Simulation summary

* MgIn2GeN4 [I-42m, no. 121]: r2SCAN+rVV10 volume of the conventional unit cell (16 atoms) 216.0 Å³
* Na2In2TeSe3 [C2, no. 5]: HSE06 unit cell volume 519.8 Å³, number of atoms in the cell 16
* Cs3(NO3)I2 [P321, no. 150]: r2SCAN+rVV10 unit cell volume 287.8 Å³, number of formula units Z 1
* CaNi2AlGa [F222]: PBEsol unit cell volume (Z = 4) 323.9 Å³
* Cr3ReB2 [Pmc21, no. 26]: r2SCAN cell volume V 118.9 Å³, number of atoms in the cell 12
* Ta6WMo5 [Immm]: r2SCAN volume of the conventional unit cell 399.9 Å³, number of formula units Z 2, volume per atom 16.66 Å³
* HoFe3BC [P63/mmc, no. 194]: r2SCAN cell volume V (Z = 2) 128.9 Å³
* Ba2MnTeO6 [P4/mmm, no. 123]: HSE06 cell volume 139.5 Å³, number of formula units Z 1